Calculated properties

With r2SCAN+rVV10, we obtain for palladium scandium sulfide (Pd3Sc2S6) (I-43m) a unit cell volume of 1019 Å³ and a number of atoms in the cell of 44.
With r2SCAN+rVV10, we obtain for copper gold indium telluride (CuAuIn2Te4) (I-4) a unit cell volume (16 atoms) of 499.7 Å³.